Computed values

We ran r2SCAN+rVV10 on triclinic C<sub>9</sub>H<sub>11</sub>AlO<sub>2</sub>S [P-1, No. 2] and found that its dE_g/dP is -186 meV/GPa, its calculated volumetric deformation potential of the energy gap is 1.72 eV, its calculated V(∂E<sub>g</sub>^dir/∂V) is 1.72 eV and its modulus of hydrostatic compression is 9.2 GPa.

When As_Si substitutional defect at the C54 TiSi<sub>2</sub>(010)/Si(001) interface (1.35 x 10^14 cm^-2) is calculated with DFT-r2SCAN (remark: the contact is strongly strained; an idealized interface; this method failed its lab check), the energy difference ΔE for Si-site substitution in bulk-like Si, measured from the main interface site is 0.93 eV, the relative energy (Si site in the 7th atomic layer of Si vs. main interface site) is 0.83 eV, the energy at the substitutional site in the third Si atomic layer relative to the main interface site is 0.18 eV, the energy change on moving the impurity from the main interface site to a substitutional site in the first silicon atomic layer is 0.14 eV, the ΔE(X_Si, layer 2 of C54-TiSi<sub>2</sub>), referenced to the main interface site is 0.00 eV and the relative energy of the substitutional impurity on the Si site in the third atomic layer of C54-TiSi<sub>2</sub>, referenced to the main interface site is 0.18 eV.

When tetragonal Ca<sub>3</sub>Ti<sub>2</sub>O<sub>7</sub> [I4/mmm, No. 139] is calculated with r2SCAN + spin-orbit coupling, the spin-orbit-induced spin splitting in the valence band is 0.00 meV, the valence-band linear Rashba/Dresselhaus spin-splitting coefficient is 0.00 eV Å, the magnitude of the conduction-band spin splitting is 0.00 meV and the coefficient α of the linear-in-k spin splitting in the conduction band is 0.00 eV Å.

When orthorhombic LuSn<sub>2</sub> [Cmcm, No. 63] is calculated with DFT-r2SCAN, the root-mean-square displacement of Lu along one axis at 0 K is 0.035 angstrom and the root-mean-square displacement of Sn along one axis at 0 K is 0.040 angstrom.

When cubic PtIn [Pm-3m, No. 221] is calculated with DFT-r2SCAN, the theoretical density is 14.55 g/cm^3, the energy above the lowest-energy combination of other phases is 159 meV per atom, the cohesive energy per atom is 4.51 eV atom⁻¹ and the total density of states (TDOS) at E<sub>F</sub> is 0.32 per eV per atom.

When tetragonal ordered Mg<sub>0.5</sub>Zn<sub>2.5</sub>Ag<sub>2</sub> [P4/mmm, No. 123] is calculated with DFT-r2SCAN, the electron occupation of the 4d subshell per silver atom is 9.9, the occupied Ag 4d band center relative to the Fermi level is -5.44 eV, the electron occupation of the 3d subshell per zinc atom is 10 and the occupied Zn 3d band center relative to the Fermi level is -7.85 eV.

We ran HSE06 + spin-orbit coupling on holes in orthorhombic Na<sub>3</sub>Ca<sub>2</sub>TaO<sub>6</sub> [Fddd, No. 70] and found that its largest ratio of power factor to scattering time at 300 K is 15 ×10¹⁰ W/(m K² s) and its largest ratio of power factor to scattering time at 600 K is 18 ×10¹⁰ W/(m K² s).

We ran DFT-HSE06 on the (011) surface of SrZr(PO4)2 [P-1] (ending in O over 2 O, from the bulk band edges) and found that its conduction band minimum below the vacuum level is 2.66 eV.

When Ru(0001) bonded to Ta-terminated TaN(10−11) (tungsten carbide type) is calculated with r2SCAN+rVV10, the interfacial work of separation is 4.99 J/m^2, the interfacial work of adhesion (bounded above by 2γ of the metal) is 4.99 J/m^2, the wetting angle θ is 57 deg and the interfacial separation is 2.26 angstrom.

When SrSnSe2 [Cm] is calculated with HSE06 + spin-orbit coupling, the thermoelectric power of the undoped crystal along its lowest-resistivity direction at 300 K is -123 μV/K, the thermoelectric power of the undoped crystal along its lowest-resistivity direction at 600 K is -78 μV/K, the thermoelectric power of the undoped crystal along its lowest-resistivity direction at 900 K is -59 μV/K, the zero-doping Seebeck coefficient at 300 K in the second most conductive principal direction is 168 μV/K, the zero-doping Seebeck coefficient at 600 K in the second most conductive principal direction is -12 μV/K and the zero-doping Seebeck coefficient at 900 K in the second most conductive principal direction is -42 μV/K.

When tetragonal YPd<sub>2</sub>Sn<sub>2</sub> [P4/nmm, No. 129] is calculated with DFT-r2SCAN, the Pd–Sn nearest-neighbor distance is 2.56 angstrom and the Y–Sn nearest-neighbor distance is 3.34 angstrom.

We ran DFT-HSE06 on the N<sub>Ga</sub> defect in monoclinic Ga<sub>7</sub>BN<sub>8</sub> [Cm, No. 8] (site multiplicity 4, Wyckoff letter b, coordinates 0.27, 0.25, 0.51) (remark: further charges may be stable) and found that its spectral width of the emission at T = 300 K (e⁻ capture, initial q = +1) is 0.57 eV.

When orthorhombic FrHPo [Amm2, No. 38] is calculated with r2SCAN+rVV10, the energy width ΔE of the hyperbolic window is 2.70 eV and the interband ε<sub>2</sub> averaged over 800–2500 nm is 0.06.

When holes in Si3C [P-4m2] is calculated with r2SCAN + spin-orbit coupling (remark: The undoped crystal's own electrons and holes change the coefficient by 10 μV/K or more up to 10²⁰ per cm³ at 300 K, up to 10²¹ at 600 K and up to 10²¹ at 900 K, and the second set's often at heavier doping and lower temperature too. Those values hang on the overlap, and on giving electrons and holes the same relaxation time. r2SCAN can close a real gap. HSE06 gives these bands no gap), the Seebeck coefficient S at T = 900 K and doping concentration 1e+18 cm⁻³ is 50 μV/K, the Seebeck coefficient S at T = 900 K and doping concentration 1e+19 cm⁻³ is 51 μV/K, the Seebeck coefficient S at T = 900 K and doping concentration 1e+20 cm⁻³ is 62 μV/K and the Seebeck coefficient S at T = 900 K and doping concentration 1e+21 cm⁻³ is 104 μV/K.

We ran DFT-r2SCAN on tetragonal VFeAu [I4mm, No. 107] and found that its Fermi-level density of states g(E<sub>F</sub>) in the presence of SOC is 0.48 per eV per atom.

We ran DFT-r2SCAN on orthorhombic Y<sub>2</sub>NiP [Amm2, No. 38] and found that its d ln μ/d ln V of the magnetic moment μ is -3.24 and its modulus of hydrostatic compression is 93.6 GPa.

When SmRhSi3 [I4mm] is calculated with DFT-r2SCAN, the density of states at the Fermi level is 0.31 per eV per atom.

When tetragonal Rh<sub>4</sub>Pt<sub>2</sub>In<sub>2</sub>B [I4/mmm, No. 139] is calculated with DFT-r2SCAN, the η<sub>Q</sub>(B) is 0.00, the magnitude of the B quadrupole coupling constant is 0.170 MHz and the highest-frequency B NQR line is 0.085 MHz.

We ran DFT-r2SCAN on rhombohedral ScNi<sub>4</sub>Al<sub>3</sub> [R-3m, No. 166] (remark: metallic, and in good metals electrons carry most of the heat) and found that its Pugh's ratio B/G is 2.25, its longitudinal sound velocity is 6.43 km s⁻¹, its transverse elastic wave velocity v<sub>t</sub> is 3.40 km s⁻¹, its average acoustic velocity is 3.80 km s⁻¹, its Debye temperature (Θ<sub>D</sub>) is 485 K and its κ<sub>min</sub> is 1.4 W/(m K).

We ran r2SCAN+U on monoclinic TlPuSn<sub>2</sub>I<sub>8</sub> [P2/m, No. 10] and found that its Sn–I nearest-neighbor distance is 3.09 angstrom, its Pu–I nearest-neighbor distance is 3.11 angstrom and its Tl–I nearest-neighbor distance is 3.41 angstrom.

We ran r2SCAN+rVV10 on monoclinic MnGaSe<sub>3</sub> [C2/m, No. 12] and found that its maximum sphere-projected spin moment is 3.82 Bohr magnetons.

We ran r2SCAN+U on monoclinic Ca<sub>2</sub>CoF<sub>6</sub> [P2<sub>1</sub>/c, No. 14] (temperature: 300 K) and found that its cubic anharmonic force as a percentage of the harmonic force at classical thermal displacements is 24, its 4ph percentage of the scattering rate of heat-carrying modes is 9 and its 100 × κ<sub>C</sub>/(κ<sub>P</sub> + κ<sub>C</sub>) is 23.

We ran r2SCAN+rVV10 with HSE06 band edges on YBO<sub>3</sub>(100)/CuInSe<sub>2</sub>(101) and found that its valence band offset E<sub>v</sub>(YBO<sub>3</sub>) − E<sub>v</sub>(CuInSe<sub>2</sub>) is -3.15 eV and its conduction band offset E<sub>c</sub>(YBO<sub>3</sub>) − E<sub>c</sub>(CuInSe<sub>2</sub>) is 3.23 eV.

We ran DFT-HSE06 on Mg3PbSe2Te2 [Fmm2] and found that its effective mass of electrons is 0.53 m_0.

We ran DFT-PBEsol on the H<sub>i</sub>[0] defect in tetragonal FrLiPo [P4/nmm, No. 129] (periodic cell with 24 atoms) (remark: doubtful: the moment doesn't fit the electron count, so bands are partly filled on this k-mesh) and found that its cell spin magnetic moment is 0.811 Bohr magnetons and its maximum local spin moment is 0.326 Bohr magnetons.

When cubic LiMgAuSn [F-43m, No. 216] is calculated with DFT-r2SCAN, the elastic tensor component C<sub>11</sub> is 76.1 GPa, the elastic tensor component C<sub>12</sub> is 68.1 GPa and the elastic tensor component C<sub>44</sub> is 49.2 GPa.

When holes in tetragonal Ga<sub>4</sub>SnSb<sub>2</sub>Te [I-42m, No. 121] is calculated with HSE06 + spin-orbit coupling, the peak τ-scaled power factor σS²/τ at 300 K under the constraint abs(S) ≥ 100 μV K⁻¹ is 4.3 ×10¹⁰ W/(m K² s), the peak τ-scaled power factor σS²/τ at 600 K under the constraint abs(S) ≥ 100 μV K⁻¹ is 14 ×10¹⁰ W/(m K² s) and the peak τ-scaled power factor σS²/τ at 900 K under the constraint abs(S) ≥ 100 μV K⁻¹ is 33 ×10¹⁰ W/(m K² s).

We ran DFT-PBEsol on monoclinic strontium molybdate(001) surface [P2<sub>1</sub>/c, No. 14] (thickness t = 7.0 Å) and found that its surface energy per unit area is 0.31 J/m^2.

When cubic MgZrPtAu [F-43m, No. 216] is calculated with DFT-r2SCAN, the imaginary part of the interband dielectric function at 0.5 eV is 92, the imaginary part of the interband dielectric function at 0.75 eV is 38, the imaginary part of the interband dielectric function at 1 eV is 18, the imaginary part of the interband dielectric function at 1.25 eV is 12, the imaginary part of the interband dielectric function at 1.5 eV is 8.2 and the imaginary part of the interband dielectric function at 2 eV is 8.5.

When rhombohedral Sc<sub>4</sub>Au<sub>3</sub>Ge(10-10) surface [R-3m, No. 166] (thickness t = 5.5 Å) is calculated with PET-MAD-S 1.6 (machine-learned potential), the surface energy per unit area is 1.27 J/m^2.

We ran DFT-r2SCAN on monoclinic Ga<sub>8</sub>O<sub>5</sub>(BO<sub>4</sub>)(BO<sub>3</sub>)<sub>3</sub> [Cm, No. 8] and found that its electronic dielectric constant is 3.00, its ε<sub>ionic</sub> is 4.83, its RI is 1.73, its double refraction is 0.068, its reflectance in the transparent region below the gap is 0.072 and its electronic dipole polarizability is 32.4 Å³ per formula unit.

When SrScPt2Zn [I-4m2] is calculated with DFT-r2SCAN, the formation enthalpy is -0.96 eV atom⁻¹.